With PBE, we obtain for Ba1 Bi1 Fe1 Se6 Sr1 in No. 216 (under an applied pressure of 0.5 GPa) a density of electronic states g(E) within roughly 0.2 eV on either side of the Fermi level of 0.879 states/eV per atom, a spin polarization near the Fermi level of -21.47 % and a max. atomic spin moment ms of 2.609 μ_B.
With r2SCAN, we obtain for Al1 F7 Zn2 in No. 139 a density ρ of 2.30 g/cm³ and an E_coh of 4.24 eV per atom.
Calculations on Bi1 Na1 Se2 in No. 166 with PW91 yield an average electron effective mass of 0.17 m_e.
Calculations on Se1 Zn1 with GW (G0W0@PBE) yield a calculated direct band gap of 2.140 eV. In experiments on it, the band gap is 2.67 eV (cubic, 300 K).